First-principles data

At the r2SCAN+D3 level, amorphous Ge25As16Si13Se46 (remark: a learned potential made the glass) shows an energy of formation per atom of -0.154 eV atom⁻¹. At the r2SCAN+rVV10 level, monoclinic C15H17NO5S2 in P2_1 shows a conduction-band density-of-states effective mass of 12 m0, an effective density of states for electrons at T = 300 K of 1e+21 cm^-3, a CB1–CB2 separation of 0.00 eV, an effective mass of holes of 49 m0, a DOS effective mass m*_DOS (holes) of 14 m0 and an effective DOS N_v (T = 300 K) of 1.3e+21 cm^-3. At the r2SCAN level, orthorhombic Ge2N3H in Cmc2_1 shows a shortest N–H distance of 1.02 Å and a shortest Ge–N distance of 1.83 Å. According to r2SCAN+U, V_Ni (q = 0) in orthorhombic La2NiO3F2 in Cccm (under nickel-rich conditions) has a net moment change of 0.0 μ_B.